Computed values

At the r²SCAN level, trigonal Sb7Ti10 (P-31m, trigonal) shows a reflectance (450 nm) of 41 %, a reflectance (550 nm) of 45 %, a reflectance (633 nm) of 50 % and a reflectance (650 nm) of 51 %.

At the HSE level, As on the Se site (As(Se)) in monoclinic gallium(III) selenide (site 4a at 0.16 0.08 0.38) (remark: further charges may be stable) shows a transition level above valence band (0/-1) of 0.55 eV and a transition level below conduction band (0/-1) of 1.56 eV.

At the r²SCAN level, monoclinic AsCuO4Tl (C2/c, monoclinic) shows a mean on site force constant (Tl) of 38 N/m, a mean on site force constant (Cu) of 236 N/m, a mean on site force constant (As) of 734 N/m and a mean on site force constant (O) of 251 N/m.

At the r²SCAN level, Sr2Ga7Sn (P-4m2) shows a unscreened plasma energy of free electrons of 5.54 eV, a least unscreened plasma energy over polarisations of 2.50 eV, a lowest plasmon of 12.72 eV, a sunlight absorbed by an opaque piece of 37 %, a daylight through a 10 nm film of 16 % and a width of hyperbolic range of 0.23 eV.

At the r²SCAN with HSE06 band edges level, As on the Si site (As(Si)) in tetragonal ordered CdSn0.5Si0.5P2 (I-4, tetragonal) shows a zero phonon line (hole capture at charge 0) of 1.36 eV, a relaxation energy (hole capture at charge 0) of 0.22 eV, a mean phonon energy (hole capture at charge 0) of 34 meV, a lower bound on the Huang Rhys factor (hole capture at charge 0) of 6.4, a classical barrier to nonradiative capture (hole capture at charge 0) of 1.51 eV and an emission peak if radiative (hole capture at charge 0) of 1.15 eV.

At the HSE06+SOC level, electrons as charge carriers in orthorhombic N5Si3Y (P212121, orthorhombic) shows a Seebeck coefficient at 300 K (doping 1e+18 per cm³) of -671 μV/K, a Seebeck coefficient at 300 K (doping 1e+19 per cm³) of -474 μV/K, a Seebeck coefficient at 300 K (doping 1e+20 per cm³) of -287 μV/K and a Seebeck coefficient at 300 K (doping 1e+21 per cm³) of -130 μV/K.

According to r²SCAN+U, Ba2ScMoO6 (I4/mmm) has a largest spin moment within a sphere of 0.51 μB.

According to GGA-PBEsol, orthorhombic BiIrO8Tl2 (Cmmm, orthorhombic) has a net magnetic moment of 0.10 μB per atom.

According to r²SCAN, CuSi2P3 (Imm2) has an elastic constant (C11) of 193 GPa, an elastic constant (C12) of 39.7 GPa, an elastic constant (C13) of 79.2 GPa, an elastic constant (C22) of 216 GPa, an elastic constant (C23) of 69.1 GPa and an elastic constant (C33) of 165 GPa.

At the r²SCAN+U level, tetragonal F6KMnRb2 (I4/m, tetragonal) shows a mean spins with what they induce (Mn) of 4 μB.

At the HSE level, orthorhombic LaAl3 (lanthanum trialuminide) (Pmmn, orthorhombic) shows a calculated band gap of 0.00 eV.

At the r²SCAN level, monoclinic Au6Cr2Pd (C2/m, monoclinic) shows a field gradient's asymmetry (Cr) of 0.99, a quadrupole coupling size (Cr) of 1.40 MHz, a highest NQR line (Cr) of 0.808 MHz, a field gradient Vzz (Pd) of -3.06 ×10²¹ V/m² and a field gradient's asymmetry (Pd) of 0.68.